Compound; Symmetry; Method; Vibrational entropy at 50 K [J/(mol K)]; Vibrational entropy at 100 K [J/(mol K)]; Vibrational entropy at 200 K [J/(mol K)]; Vibrational entropy at 298 K [J/(mol K)]; Vibrational entropy at 600 K [J/(mol K)]; Vibrational entropy at 1000 K [J/(mol K)]
Ca2AlMoO6; #14; r2SCAN+U; 6; 33; 107; 174; 323; 444